1. Bi-2223 (Sr$_{2}$Ca$_{2}$Bi$_{2}$Cu$_{3}$O$_{10}$): r2SCAN+U conventional cell volume (38 atoms) 530.9 Å³, volume per atom 13.97 Å³
2. AgRhPdZn (space group #216): HSE06 hybrid DFT unit cell volume 239.2 Å³, number of atoms in the cell 16, volume per atom 14.95 Å³